Simulation summary

S1 Sb4 Sc5 (I4/mmm) | r²SCAN+rVV10, for the best-conducting or the mean polarisation (remark: above a zero of ε1 at 0.69 eV that is too damped to count) | energy of the lowest plasmon for the best-conducting or the mean polarisation: 16.13 eV
Hf2 Sn1 (Pnma) | r²SCAN+rVV10, for the best-conducting or the mean polarisation (remark: above a zero of ε1 at 0.61 eV that is too damped to count) | energy of the lowest plasmon for the best-conducting or the mean polarisation: 17.43 eV
NaW3O8 (Pmma) | r²SCAN, for the best-conducting or the mean polarisation | energy of the lowest plasmon for the best-conducting or the mean polarisation: 2.76 eV
monoclinic Cr3Se4 | r²SCAN, for the best-conducting or the mean polarisation (remark: above a zero of ε1 at 0.79 eV that is too damped to count) | energy of the lowest plasmon for the best-conducting or the mean polarisation: 20.46 eV
Li3SnGe2 (Cmmm) | r²SCAN, for the best-conducting or the mean polarisation | energy of the lowest plasmon for the best-conducting or the mean polarisation: 14.66 eV
N2 Ti1 Y1 (R-3m) | r²SCAN, for the best-conducting or the mean polarisation (remark: above a zero of ε1 at 1.97 eV that is too damped to count) | energy of the lowest plasmon for the best-conducting or the mean polarisation: 14.07 eV
Ta5 W11 (Pm), wavelength: 633, thickness: 10 | PBEsol, for the best-conducting or the mean polarisation (remark: above a zero of ε1 at 2.28 eV that is too damped to count) | energy of the lowest plasmon for the best-conducting or the mean polarisation: 23.87 eV
Al1 N4 Zr6 (Cmcm) | r²SCAN+rVV10, for the best-conducting or the mean polarisation (remark: above a zero of ε1 at 0.83 eV that is too damped to count) | energy of the lowest plasmon for the best-conducting or the mean polarisation: 15.58 eV
TiTa2C3 (P-3m1) | r²SCAN, for the best-conducting or the mean polarisation (remark: above a zero of ε1 at 2.07 eV that is too damped to count) | energy of the lowest plasmon for the best-conducting or the mean polarisation: 23.36 eV